Simulation summary

## Al2GaKI8 (P-3)
r2SCAN+rVV10 results
size of the Ga NMR quadrupolar coupling CQ: 2.15 MHz
highest-frequency Ga NQR line: 1.08 MHz
Vzz(Al): -0.174 ×10²¹ V/m²
quadrupole asymmetry parameter for aluminum: 0.00
size of the Al NMR quadrupolar coupling CQ: 0.617 MHz
highest-frequency Al NQR line: 0.185 MHz

## BiMg (C2/m)
r2SCAN+rVV10 results
size of the Bi NMR quadrupolar coupling CQ: 518 MHz
highest-frequency Bi NQR line: 79.2 MHz

## RbNaGa2Cl8 (R-3)
r2SCAN+rVV10 results
size of the Na NMR quadrupolar coupling CQ: 0.202 MHz
highest-frequency Na NQR line: 0.101 MHz
Vzz(Ga): -0.20 ×10²¹ V/m²
quadrupole asymmetry parameter for gallium: 0.00
size of the Ga NMR quadrupolar coupling CQ: 0.838 MHz
highest-frequency Ga NQR line: 0.419 MHz

## GaInZn3O6 (R3m)
r2SCAN results
size of the Ga NMR quadrupolar coupling CQ: 19.6 MHz
highest-frequency Ga NQR line: 9.82 MHz

## Cu6BaGe2 (P4/mmm)
r2SCAN results
size of the Ge NMR quadrupolar coupling CQ: 11.4 MHz
highest-frequency Ge NQR line: 1.91 MHz

## ZnRh3Sc2 (P-3m1)
r2SCAN results
size of the Zn NMR quadrupolar coupling CQ: 2.89 MHz
highest-frequency Zn NQR line: 0.868 MHz

## WLa3O6Cl3 (P6_3/m)
r2SCAN results
size of the Cl NMR quadrupolar coupling CQ: 6.55 MHz
highest-frequency Cl NQR line: 3.41 MHz

## Mo2CrRh9 (P4/mmm)
r2SCAN results
size of the Cr NMR quadrupolar coupling CQ: 1.54 MHz
highest-frequency Cr NQR line: 0.772 MHz

## NiCoSc3 (Pmmn)
r2SCAN results
size of the Ni NMR quadrupolar coupling CQ: 3.07 MHz
highest-frequency Ni NQR line: 1.55 MHz

## Ta2CaBaO7 (Immm)
r2SCAN results
size of the Ta NMR quadrupolar coupling CQ: 1433 MHz
highest-frequency Ta NQR line: 303 MHz

## HfUBaS6 (P-31c)
r2SCAN+rVV10 results
size of the S NMR quadrupolar coupling CQ: 2.57 MHz
highest-frequency S NQR line: 1.35 MHz

## RuCuLaSrO6 (Pc)
r2SCAN+U results
size of the La NMR quadrupolar coupling CQ: 53.7 MHz
highest-frequency La NQR line: 11.2 MHz
Vzz(Cu): 22.6 ×10²¹ V/m²
quadrupole asymmetry parameter for copper: 0.01
size of the Cu NMR quadrupolar coupling CQ: 120 MHz
highest-frequency Cu NQR line: 60.1 MHz

## GaKH2 (Pnma)
r2SCAN results
size of the Ga NMR quadrupolar coupling CQ: 24.7 MHz
highest-frequency Ga NQR line: 13.0 MHz

## AlInHf4C2 (P-3m1)
r2SCAN results
size of the Al NMR quadrupolar coupling CQ: 18.7 MHz
highest-frequency Al NQR line: 5.60 MHz

## Ga2PdCa8 (C2/m)
r2SCAN results
size of the Ga NMR quadrupolar coupling CQ: 20.3 MHz
highest-frequency Ga NQR line: 10.6 MHz

## GaNaSiSe4 (Cmcm)
r2SCAN+rVV10 results
size of the Ga NMR quadrupolar coupling CQ: 5.98 MHz
highest-frequency Ga NQR line: 3.01 MHz
Vzz(Si): 0.42 ×10²¹ V/m²
quadrupole asymmetry parameter for silicon: 0.30

## Pt6MnCr (P-6m2)
r2SCAN results
size of the Mn NMR quadrupolar coupling CQ: 5.36 MHz
highest-frequency Mn NQR line: 1.46 MHz

## Mg6InBi (P4/mmm)
r2SCAN results
size of the Bi NMR quadrupolar coupling CQ: 34.3 MHz
highest-frequency Bi NQR line: 5.72 MHz

## VNi4Cu3 (I4/mmm)
r2SCAN results
size of the Ni NMR quadrupolar coupling CQ: 9.88 MHz
highest-frequency Ni NQR line: 5.04 MHz

## VScZnO4 (C2/m)
r2SCAN+U results
size of the V NMR quadrupolar coupling CQ: 9.31 MHz
highest-frequency V NQR line: 1.90 MHz

## InNaRbF5 (C2/c)
r2SCAN results
size of the Na NMR quadrupolar coupling CQ: 2.62 MHz
highest-frequency Na NQR line: 1.32 MHz
Vzz(In): 7.52 ×10²¹ V/m²
quadrupole asymmetry parameter for indium: 0.09
size of the In NMR quadrupolar coupling CQ: 140 MHz
highest-frequency In NQR line: 23.4 MHz

## SnAlZn2Ba (I4mm)
r2SCAN results
size of the Zn NMR quadrupolar coupling CQ: 9.19 MHz
highest-frequency Zn NQR line: 2.70 MHz
Vzz(Al): 0.93 ×10²¹ V/m²
quadrupole asymmetry parameter for aluminum: 0.00
size of the Al NMR quadrupolar coupling CQ: 3.31 MHz
highest-frequency Al NQR line: 0.994 MHz

## Li2RbIBr2 (P2_1/m)
r2SCAN+rVV10 results
size of the Li NMR quadrupolar coupling CQ: 0.094 MHz
highest-frequency Li NQR line: 0.052 MHz
Vzz(I): -1.67 ×10²¹ V/m²
quadrupole asymmetry parameter for iodine: 0.95
size of the I NMR quadrupolar coupling CQ: 27.7 MHz
highest-frequency I NQR line: 7.39 MHz

## Nb2Ti3Ge3 (P6_3/mcm)
r2SCAN results
size of the Nb NMR quadrupolar coupling CQ: 30.6 MHz
highest-frequency Nb NQR line: 5.09 MHz
Vzz(Ge): 6.69 ×10²¹ V/m²
quadrupole asymmetry parameter for germanium: 0.95
size of the Ge NMR quadrupolar coupling CQ: 31.7 MHz
highest-frequency Ge NQR line: 4.88 MHz

## ZrMg3Sc2 (P4/mmm)
r2SCAN results
size of the Zr NMR quadrupolar coupling CQ: 8.25 MHz
highest-frequency Zr NQR line: 2.47 MHz

## C8H12CuN4O6V2 (P2_1/c)
r2SCAN+rVV10 results
size of the V NMR quadrupolar coupling CQ: 4.62 MHz
highest-frequency V NQR line: 0.984 MHz

## MnCaSrTe3 (Cmcm)
r2SCAN+rVV10 results
size of the Ca NMR quadrupolar coupling CQ: 0.536 MHz
highest-frequency Ca NQR line: 0.115 MHz
Vzz(Mn): 1.95 ×10²¹ V/m²
quadrupole asymmetry parameter for manganese: 0.91
size of the Mn NMR quadrupolar coupling CQ: 15.6 MHz
highest-frequency Mn NQR line: 4.18 MHz

## CrMnNa2Te4 (P2/m)
r2SCAN+rVV10 results
size of the Cr NMR quadrupolar coupling CQ: 2.43 MHz
highest-frequency Cr NQR line: 1.23 MHz

## AlCu2Ca8 (C2/m)
r2SCAN results
size of the Al NMR quadrupolar coupling CQ: 1.01 MHz
highest-frequency Al NQR line: 0.301 MHz

## CrNaCs2H6 (P-3m1)
r2SCAN results
size of the Na NMR quadrupolar coupling CQ: 5.91 MHz
highest-frequency Na NQR line: 2.96 MHz
Vzz(Cr): 0.54 ×10²¹ V/m²
quadrupole asymmetry parameter for chromium: 0.00
size of the Cr NMR quadrupolar coupling CQ: 1.97 MHz
highest-frequency Cr NQR line: 0.986 MHz

## tetragonal LaOF (P4/nmm)
r2SCAN results
size of the O NMR quadrupolar coupling CQ: 0.091 MHz
highest-frequency O NQR line: 0.027 MHz
Vzz(F): -0.033 ×10²¹ V/m²
quadrupole asymmetry parameter for fluorine: 0.00

## NiMgSi2O6 (Pbca)
r2SCAN+U results
size of the Ni NMR quadrupolar coupling CQ: 35.4 MHz
highest-frequency Ni NQR line: 17.9 MHz